SevenNet-0 (machine-learned potential) predicts that zinc-blende HfC (F-43m) has a volume of the conventional unit cell (8 atoms) of 128.3 Å³.

r²SCAN+D3(BJ) gives PtS6SnTi (P3m1, trigonal) a unit cell volume of 183.6 Å³ and a number of formula units Z of 1.

optB86b-vdW gives η-AuSn4 (Ccce, orthorhombic) a unit cell volume (Z = 4) of 512.2 Å³.

PBEsol gives Ca3NSi (Pm-3m, cubic) a cell volume (5 atoms) of 106.7 Å³.

r2SCAN predicts that AuY2Zn (P4/mmm, tetragonal) has a cell volume (4 atoms) of 91.12 Å³ and a volume per atom of 22.78 Å³.

PBE gives Ir3Os3Ta2 (Cmmm, orthorhombic) a unit cell volume of 241.8 Å³ and a number of atoms in the cell of 16.

r2SCAN predicts that Au3Cu2 (C2/m, monoclinic) has a volume of the unit cell (Z = 2) of 152.5 Å³.

PBE gives CdSiH3F3 (Pmmm) a cell volume (Z = 1) of 117.7 Å³.

r2SCAN gives C2Sc3 (R-3c, rhombohedral) a unit cell volume (hexagonal axes, 30 atoms) of 457.3 Å³.

r2SCAN gives PTa (Cmcm, orthorhombic) a volume of the unit cell of 123.1 Å³ and a number of atoms in the cell of 8.

PBEsol predicts that PdSiZr (P-62m, hexagonal) has a cell volume of 145.1 Å³, a number of atoms in the cell of 9 and a volume per atom of 16.12 Å³.

HSE06 gives BaBrPSr (R3m, rhombohedral) a unit cell volume (hexagonal axes) of 417.4 Å³ and a number of atoms in the cell of 12.

PBE predicts that BaLiO4V (P63, hexagonal) has a volume of the unit cell (14 atoms) of 221.6 Å³ and a volume per atom of 15.83 Å³.

PET-MAD-S 1.6 (machine-learned potential) predicts that AlCaZn (C2/m, monoclinic) has a volume of the conventional unit cell (12 atoms) of 257.1 Å³.

r2SCAN predicts that As4Ca3Co4 (I-43m, cubic) has a cell volume V of 382.4 Å³ and a number of formula units Z of 2.

MACE-MPA-0 (machine-learned potential) predicts that AgAu3Cu3 (I4mm, tetragonal) has a conventional cell volume (Z = 2) of 217.1 Å³.